SrCa2(OH)F5 in R-3m | r²SCAN | unit cell volume (hexagonal axes): 818.4 Å³ | number of atoms in the cell: 60
HfTa2V3C6 in P4mm | r²SCAN | unit cell volume (Z = 1): 124.6 Å³
SrSb in #194 | r²SCAN+rVV10 | unit cell volume (4 atoms): 147.1 Å³ | volume per atom: 36.78 Å³
RbTa(PO4)2 in #147 | r²SCAN | unit cell volume (12 atoms): 189.0 Å³ | volume per atom: 15.75 Å³
Ga3AlSbN3 in #6 | HISS | unit cell volume (8 atoms): 123.5 Å³
Hf2Zr5B4N4 in #160 | r²SCAN | unit cell volume (hexagonal axes): 542.2 Å³ | number of atoms in the cell: 45
cubic perovskite rubidium manganese trichloride | GGA-PBEsol | unit cell volume: 121.4 Å³ | number of formula units Z: 1 | volume per atom: 24.29 Å³
WMoCl6 in #225 | r²SCAN+rVV10 | unit cell volume: 903.7 Å³ | number of formula units Z: 4
β-cristobalite silica in #122 | PET-OMAD-S (machine-learned potential) | unit cell volume (Z = 4): 183.3 Å³
magnesium sulfite in #148 | r²SCAN | unit cell volume (hexagonal axes): 1063 Å³ | number of atoms in the cell: 90
K5H4F in Immm | PET-MAD-S 1.6+D3(BJ) (machine-learned potential) | unit cell volume: 416.1 Å³ | number of atoms in the cell: 20
LiVRuGe in #216 | r²SCAN | unit cell volume (16 atoms): 205.9 Å³
Cs2RbNbOF5 in I4mm | SevenNet-0 (machine-learned potential) | unit cell volume (Z = 2): 433.7 Å³
CaMgSe2 in R-3m | PET-OMat-S+D3(BJ) (machine-learned potential) | unit cell volume (hexagonal axes, 12 atoms): 270.5 Å³
Ni3In2Bi2 in #12 | r²SCAN | unit cell volume (Z = 2): 274.0 Å³ | volume per atom: 19.57 Å³
Zr2IrRuNi2Si4 in C222 | r²SCAN | unit cell volume: 289.5 Å³ | number of atoms in the cell: 20
Na4SiGeO6 in #8 | SevenNet-l3i5 (machine-learned potential) | unit cell volume: 332.5 Å³ | number of formula units Z: 2
Ru4Au5 in #139 | GAM | unit cell volume (18 atoms): 295.7 Å³
ScNb2Mn3 in #123 | PET-OMat-S (machine-learned potential) | unit cell volume (6 atoms): 89.48 Å³ | volume per atom: 14.91 Å³
dicalcium silicate in #15 | r²SCAN+D3(BJ) | unit cell volume: 370.9 Å³ | number of formula units Z: 4
TiRuRhAl in #99 | GGA-PBEsol | unit cell volume: 54.89 Å³ | number of atoms in the cell: 4
epsilon-indium monoselenide | PBE+D4 | unit cell volume: 233.7 Å³ | number of atoms in the cell: 8
Y2ScZr3N6 in #12 | r²SCAN | unit cell volume (24 atoms): 304.8 Å³ | volume per atom: 12.70 Å³
Rh2AuZn3 in Cmmm | r²SCAN | unit cell volume: 167.3 Å³ | number of atoms in the cell: 12